{"compound": "Ra2YRuO6", "space_group": "Fm-3m", "method": "r²SCAN", "magnitude of m_s(Ru) with SOC [μB]": 1.57}
{"compound": "Cu₂MnSbO₄", "space_group": "P3̄m1", "method": "r2SCAN+U", "magnitude of m_s(Mn) with SOC [μB]": 3.89, "net spin moment with SOC [μB per formula unit]": 4.00}
{"compound": "Ta₁₄NbV", "space_group": "Cmmm", "method": "r²SCAN", "magnitude of m_s(V) with SOC [μB]": 1.55}
{"compound": "Na₂Tl₃RhF₉", "space_group": "P3̄m1", "method": "r²SCAN", "magnitude of m_s(Rh) with SOC [μB]": 0.45}
{"compound": "MnTeS₄", "space_group": "P2/m", "method": "r2SCAN+rVV10", "magnitude of m_s(Mn) with SOC [μB]": 2.92}
{"compound": "YPu₄O₁₀", "space_group": "I4/m", "method": "r2SCAN+U", "magnitude of m_s(Pu) with SOC [μB]": 3.36, "net spin moment with SOC [μB per formula unit]": 14.41}
{"compound": "Hf₅MnCo₄", "space_group": "P4/mmm", "method": "r²SCAN", "magnitude of m_s(Mn) with SOC [μB]": 0.24, "net spin moment with SOC [μB per formula unit]": 3.31}